{"formula": "MnCo3", "sg": "P-6m2", "xc": "DFT (PBEsol)", "remark": "doubtful", "magnetic moment [μB/formula unit]": 2.46}
{"formula": "NiZr4N5", "sg": "I4/m, tetragonal", "xc": "DFT (r2SCAN)", "remark": "another spin order may be lower", "magnetic moment [μB/formula unit]": 1.64}
{"formula": "Ca2MoCu", "sg": "P4/nmm, tetragonal", "xc": "DFT (r2SCAN)", "remark": "the magnetic order is undecided", "magnetic moment [μB/formula unit]": 0.43}
{"formula": "BaZn12", "sg": "I4/mmm, tetragonal", "xc": "DFT (r2SCAN)", "magnetic moment [μB/formula unit]": 0.00}
{"formula": "magnesium chromite (MgCr2O4)", "sg": "Fd-3m, cubic", "xc": "AM05", "remark": "in its own antiferromagnetic order", "magnetic moment [μB/formula unit]": 0.00}
{"formula": "LuAgV2O7", "sg": "C2, monoclinic", "xc": "hybrid DFT (HSE06)", "magnetic moment [μB/formula unit]": 0.00}
{"formula": "neptunium triiodide (NpI3)", "sg": "Cmcm, orthorhombic", "xc": "rVV10+SOC", "remark": "other calculations of this phase find no net moment", "magnetic moment [μB/formula unit]": 3.76}
{"formula": "cubic germanium telluride", "sg": "Fm-3m, cubic", "xc": "HSEsol", "magnetic moment [μB/formula unit]": 0.00}